Simulation summary

Compound; Space group; Method; Daylight through a 10 nm film [%]; Width of hyperbolic range [eV]; Mean interband ε2 from 800 to 2500 nm
Sc6PdPt5; Cmmm; r2SCAN; 55; 0.00; 12
monoclinic Y₆P₂Se₃S; C2/m, no. 12; r2SCAN; 79; 0.18; 11
trigonal BiGaSbO₆; P-31c, no. 163; r2SCAN; 70; 0.06; 0.36
tetragonal Ba₂FeO₄; I4/mmm, no. 139; r2SCAN+U; 68; 0.52; 1.9
trigonal Ba₃BiSb₂O₉; P-3m1, no. 164; r2SCAN; 85; 0.26; 1.2
rhombohedral SrRuGa₂; R-3m, no. 166; r2SCAN; 36; 0.21; 32
monoclinic YHf₂Zr₃N₆; C2/m, no. 12; r2SCAN; 72; 0.00; 24